Task: estimate the r2SCAN+rVV10 result for In<sub>6</sub>BrCl<sub>5</sub> (space group C2/m, #12).
Answer: energy above the ground-state hull 71 meV atom⁻¹, cohesive energy 2.89 eV atom⁻¹ and density 4.43 g cm⁻³

Task: estimate the r2SCAN+rVV10 result for BaSnS2 (space group P21/c).
Answer: one-dimensional rms displacement of Ba atoms at 0 K 0.042 angstrom, one-dimensional rms displacement of Sn atoms at 0 K 0.044 angstrom and one-dimensional rms displacement of S atoms at 0 K 0.057 angstrom